Computed values

According to r2SCAN shifted to the HSE06 gap, Ag4RhF7 (F-43m) has a static refractive index n(0) of 1.74, an ε∞ of 3.04, a refractive index n (λ = 589 nm) of 1.83, a photon energy at which the direct absorption coefficient reaches 1 μm⁻¹ of 2.60 eV, a computed E_onset − Eg of 0.29 eV and a photon energy at which the direct absorption coefficient reaches 10 μm⁻¹ of 3.31 eV.
According to r2SCAN shifted to the HSE06 gap, AuAsOS (P2₁) has a static refractive index n(0) of 2.36, an ε∞ of 5.55, a refractive index n (λ = 589 nm) of 2.52, a birefringence Δn at long wavelengths of 0.181, a Δn at 589 nm of 0.225 and an Abbe number of 9.9.
According to r2SCAN+rVV10 shifted to the HSE06 gap, K₈Bi₂Se (Immm) has a static refractive index n(0) of 2.54, an ε∞ of 6.44, a refractive index n (λ = 589 nm) of 2.93, a birefringence Δn at long wavelengths of 0.021, a Δn at 589 nm of 0.119 and a photon energy at which the direct absorption coefficient reaches 1 μm⁻¹ of 0.90 eV.
At the r2SCAN shifted to the HSE06 gap with spin–orbit coupling level, PbBiS2F (P4/nmm) shows a static refractive index n(0) of 3.85, an ε∞ of 14.9, a refractive index n (λ = 589 nm) of 4.19, a birefringence Δn at long wavelengths of 1.316, a Δn at 589 nm of 1.401 and a photon energy at which the direct absorption coefficient reaches 1 μm⁻¹ of 0.84 eV.
According to r2SCAN shifted to the HSE06 gap, CaPdAs (Pnma) has a static refractive index n(0) of 5.10, an ε∞ of 26.0, a refractive index n (λ = 589 nm) of 4.15, a birefringence Δn at long wavelengths of 2.893, a Δn at 589 nm of 0.883 and a photon energy at which the direct absorption coefficient reaches 1 μm⁻¹ of 0.69 eV.
At the r2SCAN+U shifted to the HSE06 gap level, TiW(PO4)3 (R3c) shows a static refractive index n(0) of 1.90, an ε∞ of 3.62, a refractive index n (λ = 589 nm) of 2.09, a birefringence Δn at long wavelengths of 0.011, a Δn at 589 nm of 0.180 and a photon energy at which the direct absorption coefficient reaches 1 μm⁻¹ of 2.05 eV.
According to r2SCAN shifted to the HSE06 gap, Ti₂ON₂ (P1) has a static refractive index n(0) of 2.99, an ε∞ of 8.94, a refractive index n (λ = 589 nm) of 3.31, a birefringence Δn at long wavelengths of 0.072, a Δn at 589 nm of 0.107 and a photon energy at which the direct absorption coefficient reaches 1 μm⁻¹ of 2.54 eV.
At the r2SCAN shifted to the HSE06 gap level, Ba₅Tm₈Zn₄O₂₁ (I4/m) shows a static refractive index n(0) of 1.97, an ε∞ of 3.88, a refractive index n (λ = 589 nm) of 2.00, a birefringence Δn at long wavelengths of 0.009, a Δn at 589 nm of 0.010 and an Abbe number of 44.
According to r2SCAN+U shifted to the HSE06 gap, Na₂NiRhF₈ (Cmmm) has a static refractive index n(0) of 1.63, an ε∞ of 2.66, a refractive index n (λ = 589 nm) of 1.60, a birefringence Δn at long wavelengths of 0.099, a Δn at 589 nm of 0.058 and a photon energy at which the direct absorption coefficient reaches 1 μm⁻¹ of 1.51 eV.
According to r2SCAN+rVV10 shifted to the HSE06 gap, LaAlTe₃ (C2/m) has a static refractive index n(0) of 2.95, an ε∞ of 8.72, a refractive index n (λ = 589 nm) of 3.48, a birefringence Δn at long wavelengths of 0.128, a Δn at 589 nm of 0.184 and a photon energy at which the direct absorption coefficient reaches 1 μm⁻¹ of 2.01 eV.
According to r2SCAN shifted to the HSE06 gap with spin–orbit coupling, Bi(BF₄)₃ (P6₃/m) has a static refractive index n(0) of 1.47, an ε∞ of 2.15, a refractive index n (λ = 589 nm) of 1.48, a birefringence Δn at long wavelengths of 0.002, a Δn at 589 nm of 0.002 and an Abbe number of 59.
According to r2SCAN shifted to the HSE06 gap, SrZn(SeO₄)₂ (R-3) has a static refractive index n(0) of 1.80, an ε∞ of 3.23, a refractive index n (λ = 589 nm) of 1.82, a birefringence Δn at long wavelengths of 0.048, a Δn at 589 nm of 0.051 and an Abbe number of 50.